Calculated properties

Task: estimate the r2SCAN + spin-orbit coupling result for free carriers (electrons) in Ba₂TiSe₃S in Immm (remark: The undoped crystal's own electrons and holes change the coefficient by 10 μV/K or more up to 10¹⁹ per cm³ at 300 K, up to 10²⁰ at 600 K and up to 10²⁰ at 900 K, and the second set's often at heavier doping and lower temperature too. Those values hang on the gap, and on giving electrons and holes the same relaxation time. r2SCAN usually makes a gap too narrow. HSE06 gives these bands a gap of 0.36 eV).
Answer: Seebeck coefficient S at T = 900 K and doping concentration 1e+18 cm⁻³ -20 μV/K, Seebeck coefficient S at T = 900 K and doping concentration 1e+19 cm⁻³ -25 μV/K and Seebeck coefficient S at T = 900 K and doping concentration 1e+20 cm⁻³ -57 μV/K

Q: What does r2SCAN + spin-orbit coupling give for free carriers (electrons) in Ba₂HfS₄ in I4/mmm?
A: The Seebeck coefficient S at T = 900 K and doping concentration 1e+18 cm⁻³ is -537 μV/K, the Seebeck coefficient S at T = 900 K and doping concentration 1e+19 cm⁻³ is -347 μV/K and the Seebeck coefficient S at T = 900 K and doping concentration 1e+20 cm⁻³ is -152 μV/K.

Q: What does r2SCAN + spin-orbit coupling give for free carriers (electrons) in Ag₃BO₃ in R3̄c?
A: The Seebeck coefficient S at T = 900 K and doping concentration 1e+18 cm⁻³ is -561 μV/K, the Seebeck coefficient S at T = 900 K and doping concentration 1e+19 cm⁻³ is -373 μV/K and the Seebeck coefficient S at T = 900 K and doping concentration 1e+20 cm⁻³ is -186 μV/K.

Q: What does HSE06 + spin-orbit coupling give for free carriers (electrons) in BaZn₂Si₂O₇ in Cmcm?
A: The Seebeck coefficient S at T = 900 K and doping concentration 1e+18 cm⁻³ is -526 μV/K, the Seebeck coefficient S at T = 900 K and doping concentration 1e+19 cm⁻³ is -329 μV/K and the Seebeck coefficient S at T = 900 K and doping concentration 1e+20 cm⁻³ is -149 μV/K.

Q: What does r2SCAN + spin-orbit coupling give for free carriers (electrons) in cubic perovskite BaSnO₃?
A: The Seebeck coefficient S at T = 900 K and doping concentration 1e+18 cm⁻³ is -430 μV/K, the Seebeck coefficient S at T = 900 K and doping concentration 1e+19 cm⁻³ is -238 μV/K and the Seebeck coefficient S at T = 900 K and doping concentration 1e+20 cm⁻³ is -86 μV/K.

Task: estimate the r2SCAN + spin-orbit coupling result for holes in ZnAlPSe in R3m.
Answer: Seebeck coefficient S at T = 900 K and doping concentration 1e+18 cm⁻³ 711 μV/K, Seebeck coefficient S at T = 900 K and doping concentration 1e+19 cm⁻³ 513 μV/K, Seebeck coefficient S at T = 900 K and doping concentration 1e+20 cm⁻³ 320 μV/K and Seebeck coefficient S at T = 900 K and doping concentration 1e+21 cm⁻³ 151 μV/K

Q: What does HSE06 + spin-orbit coupling give for free carriers (electrons) in defect spinel Zn₂Ti₃O₈?
A: The Seebeck coefficient S at T = 900 K and doping concentration 1e+18 cm⁻³ is -623 μV/K, the Seebeck coefficient S at T = 900 K and doping concentration 1e+19 cm⁻³ is -426 μV/K and the Seebeck coefficient S at T = 900 K and doping concentration 1e+20 cm⁻³ is -233 μV/K.